Crystal	Space group	Case	Functional	Remark	Result
rhombohedral SnC	No. 166	Li on the Sn site, 1 in 14	PBEsol	-	density of states within about 0.4 eV of the Fermi level 0.169 states/eV per atom
CaIrZn3	P4/nmm	dilute Sn solute	r2SCAN	it replaces Zn; with a chemical potential of -0.19 eV for the replaced atom	heat of solution from its element -0.21 eV